AgMg₂AlTe₄ (space group No. 121) | r2SCAN+rVV10 | energy above the convex hull: 6 meV atom⁻¹ | cohesive energy of the solid: 3.28 eV atom⁻¹ | D_calc: 4.53 g/cm^3 | ΔHf (incl. SOC): -0.698 eV atom⁻¹
FrBiHgTe₃ (space group No. 63) | r2SCAN+rVV10 | energy above the convex hull: 0.0 meV atom⁻¹ | D_calc: 7.37 g/cm^3 | ΔHf (incl. SOC): -0.525 eV atom⁻¹
Ba3Sr2Pt2 (space group C2/m) | DFT-r2SCAN | energy above the convex hull: 58 meV atom⁻¹ | cohesive energy of the solid: 3.59 eV atom⁻¹ | D_calc: 5.92 g/cm^3 | ΔHf (incl. SOC): -0.548 eV atom⁻¹
Ag2SeO3 (space group P21/c) | DFT-r2SCAN | energy above the convex hull: 0.0 meV atom⁻¹ | cohesive energy of the solid: 3.36 eV atom⁻¹ | D_calc: 6.53 g/cm^3 [experimental value: density = 5.93 g/cm³ (298 K)]
TlCuTc₂O₈ (space group No. 12) | DFT-r2SCAN | energy above the convex hull: 7 meV atom⁻¹ | cohesive energy of the solid: 4.80 eV atom⁻¹ | D_calc: 5.02 g/cm^3 | ΔHf (incl. SOC): -1.352 eV atom⁻¹
NiSnF4 (space group C2/c) | r2SCAN+U | energy above the convex hull: 80 meV atom⁻¹ | D_calc: 4.45 g/cm^3 | ΔHf (incl. SOC): -2.278 eV atom⁻¹
CuNi2SbO6 (space group P1) | r2SCAN+U | energy above the convex hull: 74 meV atom⁻¹ | D_calc: 6.39 g/cm^3 | ΔHf (incl. SOC): -1.188 eV atom⁻¹
NbIrSe4 (space group Pmn21) | r2SCAN+rVV10 | energy above the convex hull: 0.0 meV atom⁻¹ | cohesive energy of the solid: 4.95 eV atom⁻¹ | D_calc: 7.61 g/cm^3 | ΔHf (incl. SOC): -0.753 eV atom⁻¹
Lu2Ge2O7 (space group C2/m) | DFT-r2SCAN | energy above the convex hull: 28 meV atom⁻¹ | cohesive energy of the solid: 6.11 eV atom⁻¹ | D_calc: 6.76 g/cm^3
Fr₂SeBr₄ (space group No. 139) | r2SCAN+rVV10 | energy above the convex hull: 65 meV atom⁻¹ | D_calc: 4.63 g/cm^3 | ΔHf (incl. SOC): -1.198 eV atom⁻¹
AmO₂F₂ (space group No. 166) | r2SCAN+rVV10 | energy above the convex hull: 90 meV atom⁻¹ | cohesive energy of the solid: 4.77 eV atom⁻¹ | D_calc: 7.01 g/cm^3 | ΔHf (incl. SOC): -2.843 eV atom⁻¹ [experimental value: density = 6.6 g/cm³ (X-ray diffraction)]
BaAg2Se2 (space group I41/amd) | r2SCAN+rVV10 | energy above the convex hull: 60 meV atom⁻¹ | cohesive energy of the solid: 3.78 eV atom⁻¹ | D_calc: 5.89 g/cm^3
Na₂UGeO₆ (space group No. 84) | DFT-r2SCAN | energy above the convex hull: 0.0 meV atom⁻¹ | cohesive energy of the solid: 5.40 eV atom⁻¹ | D_calc: 5.37 g/cm^3 | ΔHf (incl. SOC): -2.560 eV atom⁻¹
Mg₂CoN₂ (space group No. 12) | DFT-r2SCAN | energy above the convex hull: 59 meV atom⁻¹ | cohesive energy of the solid: 4.10 eV atom⁻¹ | D_calc: 3.83 g/cm^3
K₃InCl₄ (space group No. 65) | r2SCAN+rVV10 | energy above the convex hull: 41 meV atom⁻¹ | cohesive energy of the solid: 3.28 eV atom⁻¹ | D_calc: 2.53 g/cm^3
SrGe(PO4)2 (space group C2/c) | DFT-r2SCAN | energy above the convex hull: 0.0 meV atom⁻¹ | cohesive energy of the solid: 5.48 eV atom⁻¹ | D_calc: 3.95 g/cm^3
CaV₄O₆ (space group No. 11) | r2SCAN+U | energy above the convex hull: 17 meV atom⁻¹ | D_calc: 4.90 g/cm^3
Mg₄Mn₉O₁₃ (space group No. 160) | r2SCAN+U | energy above the convex hull: 14 meV atom⁻¹ | D_calc: 4.88 g/cm^3
Rb₃Ac₂NpSe₆ (space group No. 12) | r2SCAN+rVV10 | energy above the convex hull: 6 meV atom⁻¹ | cohesive energy of the solid: 4.59 eV atom⁻¹ | D_calc: 5.68 g/cm^3 | ΔHf (incl. SOC): -1.967 eV atom⁻¹
RbAu₂P (space group No. 63) | r2SCAN+rVV10 | energy above the convex hull: 0.0 meV atom⁻¹ | cohesive energy of the solid: 3.41 eV atom⁻¹ | D_calc: 7.50 g/cm^3 | ΔHf (incl. SOC): -0.402 eV atom⁻¹
Na₃EuBr₆ (space group No. 146) | r2SCAN+rVV10 | energy above the convex hull: 49 meV atom⁻¹ | cohesive energy of the solid: 3.26 eV atom⁻¹ | D_calc: 3.81 g/cm^3
Sc₂SnPo₄ (space group No. 12) | r2SCAN+rVV10 | energy above the convex hull: 45 meV atom⁻¹ | cohesive energy of the solid: 3.89 eV atom⁻¹ | D_calc: 7.31 g/cm^3 | ΔHf (incl. SOC): -0.689 eV atom⁻¹
Mn₃FeO₈ (space group No. 186) | r2SCAN+U | energy above the convex hull: 95 meV atom⁻¹ | D_calc: 4.69 g/cm^3
K₄La₃PuTe₈ (space group No. 166) | r2SCAN+rVV10 | energy above the convex hull: 1 meV atom⁻¹ | cohesive energy of the solid: 4.18 eV atom⁻¹ | D_calc: 5.03 g/cm^3 | ΔHf (incl. SOC): -1.661 eV atom⁻¹
AuIrSe₄ (space group No. 10) | DFT-r2SCAN | energy above the convex hull: 0.0 meV atom⁻¹ | cohesive energy of the solid: 3.74 eV atom⁻¹ | D_calc: 8.82 g/cm^3 | ΔHf (incl. SOC): -0.303 eV atom⁻¹
ThTa₂O₇ (space group No. 12) | DFT-r2SCAN | energy above the convex hull: 0.0 meV atom⁻¹ | cohesive energy of the solid: 7.61 eV atom⁻¹ | D_calc: 9.37 g/cm^3 | ΔHf (incl. SOC): -3.435 eV atom⁻¹
C₁₉H₁₅F₃N₂ (space group No. 2) | r2SCAN+rVV10 | energy above the convex hull: 289 meV atom⁻¹ | cohesive energy of the solid: 5.12 eV atom⁻¹ | D_calc: 1.44 g/cm^3
C6H20CuN4O6 (space group P-1) | r2SCAN+rVV10 | energy above the convex hull: 100 meV atom⁻¹ | cohesive energy of the solid: 4.15 eV atom⁻¹ | D_calc: 1.73 g/cm^3
Ba7B4Se13 (space group C2/c) | r2SCAN+rVV10 | energy above the convex hull: 0.0 meV atom⁻¹ | cohesive energy of the solid: 4.70 eV atom⁻¹ | D_calc: 4.89 g/cm^3
Ba3Al2PuO8 (space group P-3m1) | r2SCAN+U | energy above the convex hull: 58 meV atom⁻¹ | D_calc: 6.19 g/cm^3
C13H12AlCl3N2 (space group P-1) | r2SCAN+rVV10 | energy above the convex hull: 166 meV atom⁻¹ | cohesive energy of the solid: 4.99 eV atom⁻¹ | D_calc: 1.52 g/cm^3
Na₃BrCl₂ (space group No. 164) | DFT-r2SCAN | energy above the convex hull: 6 meV atom⁻¹ | cohesive energy of the solid: 3.19 eV atom⁻¹ | D_calc: 2.60 g/cm^3